DFT results

A random alloy of Nb0.233Ni0.767B [Cmcm] was studied in DFT (r2SCAN) (remark: The cell didn't keep the structure that is given, since its atoms moved up to 1.1 Å from their sites, so its values are those of a distorted form), where its mixing enthalpy equals 111.2 meV atom⁻¹, its mixing enthalpy interaction parameter equals 1.243 eV per shared site, its mass density equals 7.22 g/cm3 and its departure of the cell volume from Vegard's law (positive if larger) equals 3.1 %.
C₆H₂B₂Cl₂S₄ [P-1, No. 2] (pressurized to 2 GPa) was studied in GW (G0W0@PBEsol), where its theoretical minimum direct band gap equals 4.802 eV.
Mn2Fe21B6 [Fm-3m] was studied in DFT (r2SCAN), where its average self-force constant of Mn equals 101 N/m, its average self-force constant of Fe equals 183 N/m and its average self-force constant of B equals 184 N/m.
the strontium europium hafnium oxide SrEuHf₂O₆ [Cmmm, No. 65] was studied in DFT (r2SCAN), where its ΔE_hull equals 22 meV atom⁻¹, its atomization energy per atom equals 6.99 eV per atom, its mass density equals 8.41 g/cm3 and its formation energy with SOC equals -3.609 eV per atom.
Np-237 Mossbauer data on sodium bismuth neptunium oxide Na₂BiNpO₆ [P2₁/c, No. 14] was studied in DFT (r2SCAN), where its Np Mössbauer isomer shift with respect to NpAl₂ equals -80 mm/s.
BaSr₂GaO₄F [I4/mcm, No. 140] was studied in DFT (r2SCAN) (remark: without LO-TO splitting), where its ω_max(Γ) equals 659 cm-1.
the thallium cadmium vanadium bromide TlCdVBr₆ [C2, No. 5] was studied in r²SCAN+U+rVV10, where its average Bader volume of Tl equals 32.4 Å^3, its average Bader volume of Cd equals 17.0 Å^3, its average Bader volume of V equals 10.4 Å^3 and its average Bader volume of Br equals 37.0 Å^3.
Within hybrid DFT (HSE06), KGaAl₂SnP₄ [P3m1, No. 156] is found to have a theoretical minimum direct energy gap of 2.08 eV.